Simulation summary

P-type conduction in hexagonal BaTl2 (P6_3/mmc, no. 194) was studied in HSE06 + SOC, where its absolute Seebeck coefficient S(T = 600 K) at doping level N = 1e+18 cm⁻³ equals -28 μV K⁻¹, its absolute Seebeck coefficient S(T = 600 K) at doping level N = 1e+19 cm⁻³ equals -27 μV K⁻¹ and its absolute Seebeck coefficient S(T = 600 K) at doping level N = 1e+21 cm⁻³ equals 18 μV K⁻¹.
Within HSE06 + SOC, p-type conduction in orthorhombic Rb2AgNbS4 (Fddd, no. 70) is found to have an absolute Seebeck coefficient S(T = 600 K) at doping level N = 1e+18 cm⁻³ of 727 μV K⁻¹, an absolute Seebeck coefficient S(T = 600 K) at doping level N = 1e+19 cm⁻³ of 528 μV K⁻¹, an absolute Seebeck coefficient S(T = 600 K) at doping level N = 1e+20 cm⁻³ of 332 μV K⁻¹ and an absolute Seebeck coefficient S(T = 600 K) at doping level N = 1e+21 cm⁻³ of 151 μV K⁻¹.
Within HSE06 + SOC, holes in SrTi2O5 (C2) is found to have an absolute Seebeck coefficient S(T = 600 K) at doping level N = 1e+18 cm⁻³ of 729 μV K⁻¹, an absolute Seebeck coefficient S(T = 600 K) at doping level N = 1e+19 cm⁻³ of 530 μV K⁻¹, an absolute Seebeck coefficient S(T = 600 K) at doping level N = 1e+20 cm⁻³ of 331 μV K⁻¹ and an absolute Seebeck coefficient S(T = 600 K) at doping level N = 1e+21 cm⁻³ of 125 μV K⁻¹.
P-type conduction in monoclinic BiIn3S4 (Cc, no. 9) was studied in HSE06 + SOC, where its absolute Seebeck coefficient S(T = 600 K) at doping level N = 1e+18 cm⁻³ equals 663 μV K⁻¹, its absolute Seebeck coefficient S(T = 600 K) at doping level N = 1e+19 cm⁻³ equals 465 μV K⁻¹, its absolute Seebeck coefficient S(T = 600 K) at doping level N = 1e+20 cm⁻³ equals 273 μV K⁻¹ and its absolute Seebeck coefficient S(T = 600 K) at doping level N = 1e+21 cm⁻³ equals 95 μV K⁻¹.
Within HSE06 + SOC, n-type conduction in orthorhombic Na2PtO3 (Fddd, no. 70) is found to have an absolute Seebeck coefficient S(T = 600 K) at doping level N = 1e+18 cm⁻³ of -714 μV K⁻¹, an absolute Seebeck coefficient S(T = 600 K) at doping level N = 1e+19 cm⁻³ of -516 μV K⁻¹, an absolute Seebeck coefficient S(T = 600 K) at doping level N = 1e+20 cm⁻³ of -320 μV K⁻¹ and an absolute Seebeck coefficient S(T = 600 K) at doping level N = 1e+21 cm⁻³ of -136 μV K⁻¹.
N-type conduction in monoclinic NiN2Se2 (C2/m, no. 12) was studied in r2SCAN + SOC (remark: The undoped crystal's own electrons and holes change the coefficient by 10 μV/K or more up to 10²⁰ per cm³ at 300 K, up to 10²¹ at 600 K and up to 10²¹ at 900 K, and the second set's often at heavier doping and lower temperature too. Those values hang on the gap, and on giving electrons and holes the same relaxation time. r2SCAN usually makes a gap too narrow. HSE06 gives these bands a gap of 0.30 eV), where its absolute Seebeck coefficient S(T = 600 K) at doping level N = 1e+18 cm⁻³ equals -76 μV K⁻¹, its absolute Seebeck coefficient S(T = 600 K) at doping level N = 1e+19 cm⁻³ equals -82 μV K⁻¹, its absolute Seebeck coefficient S(T = 600 K) at doping level N = 1e+20 cm⁻³ equals -134 μV K⁻¹ and its absolute Seebeck coefficient S(T = 600 K) at doping level N = 1e+21 cm⁻³ equals -168 μV K⁻¹.
Within r2SCAN + SOC, p-type conduction in triclinic tristrontium tetraphosphate (Sr3P4O13) (P-1, no. 2) (remark: The holes are so heavy that they may hop rather than move in bands, which the calculation assumes) is found to have an absolute Seebeck coefficient S(T = 600 K) at doping level N = 1e+18 cm⁻³ of 748 μV K⁻¹, an absolute Seebeck coefficient S(T = 600 K) at doping level N = 1e+19 cm⁻³ of 549 μV K⁻¹, an absolute Seebeck coefficient S(T = 600 K) at doping level N = 1e+20 cm⁻³ of 350 μV K⁻¹ and an absolute Seebeck coefficient S(T = 600 K) at doping level N = 1e+21 cm⁻³ of 146 μV K⁻¹.
N-type conduction in orthorhombic InAl4Sb5 (Imm2, no. 44) was studied in r2SCAN + SOC, where its absolute Seebeck coefficient S(T = 600 K) at doping level N = 1e+18 cm⁻³ equals -633 μV K⁻¹, its absolute Seebeck coefficient S(T = 600 K) at doping level N = 1e+19 cm⁻³ equals -436 μV K⁻¹, its absolute Seebeck coefficient S(T = 600 K) at doping level N = 1e+20 cm⁻³ equals -250 μV K⁻¹ and its absolute Seebeck coefficient S(T = 600 K) at doping level N = 1e+21 cm⁻³ equals -97 μV K⁻¹.
Within HSE06 + SOC, p-type conduction in trigonal CaPdSeO6 (P312, no. 149) is found to have an absolute Seebeck coefficient S(T = 600 K) at doping level N = 1e+18 cm⁻³ of 781 μV K⁻¹, an absolute Seebeck coefficient S(T = 600 K) at doping level N = 1e+19 cm⁻³ of 583 μV K⁻¹, an absolute Seebeck coefficient S(T = 600 K) at doping level N = 1e+20 cm⁻³ of 387 μV K⁻¹ and an absolute Seebeck coefficient S(T = 600 K) at doping level N = 1e+21 cm⁻³ of 203 μV K⁻¹.
P-type conduction in monoclinic LiSrSbS3 (P2_1/c, no. 14) was studied in r2SCAN + SOC, where its absolute Seebeck coefficient S(T = 600 K) at doping level N = 1e+18 cm⁻³ equals 664 μV K⁻¹, its absolute Seebeck coefficient S(T = 600 K) at doping level N = 1e+19 cm⁻³ equals 466 μV K⁻¹, its absolute Seebeck coefficient S(T = 600 K) at doping level N = 1e+20 cm⁻³ equals 274 μV K⁻¹ and its absolute Seebeck coefficient S(T = 600 K) at doping level N = 1e+21 cm⁻³ equals 110 μV K⁻¹.
P-type conduction in monoclinic strontium chromate(VI) (SrCrO4) (P2_1/c, no. 14) was studied in r2SCAN + SOC (remark: The holes are so heavy that they may hop rather than move in bands, which the calculation assumes), where its absolute Seebeck coefficient S(T = 600 K) at doping level N = 1e+18 cm⁻³ equals 802 μV K⁻¹, its absolute Seebeck coefficient S(T = 600 K) at doping level N = 1e+19 cm⁻³ equals 603 μV K⁻¹, its absolute Seebeck coefficient S(T = 600 K) at doping level N = 1e+20 cm⁻³ equals 405 μV K⁻¹ and its absolute Seebeck coefficient S(T = 600 K) at doping level N = 1e+21 cm⁻³ equals 210 μV K⁻¹.
P-type conduction in monoclinic magnesium metaborate (MgB2O4) (C2/c, no. 15) was studied in r2SCAN + SOC, where its absolute Seebeck coefficient S(T = 600 K) at doping level N = 1e+18 cm⁻³ equals 833 μV K⁻¹, its absolute Seebeck coefficient S(T = 600 K) at doping level N = 1e+19 cm⁻³ equals 634 μV K⁻¹, its absolute Seebeck coefficient S(T = 600 K) at doping level N = 1e+20 cm⁻³ equals 436 μV K⁻¹ and its absolute Seebeck coefficient S(T = 600 K) at doping level N = 1e+21 cm⁻³ equals 237 μV K⁻¹.